Computed values

1. Ni2Cu3Ga8 (Cmmm): DFT (r2SCAN) reflectance at 450 nm 65 %, reflectance at 550 nm 59 %, reflectance at 633 nm 53 %, reflectance at 650 nm 52 %
2. AgZnGa (I4mm, No. 107): DFT (r2SCAN) reflectance at 450 nm 72 %, reflectance at 550 nm 74 %, reflectance at 633 nm 74 %, reflectance at 650 nm 74 %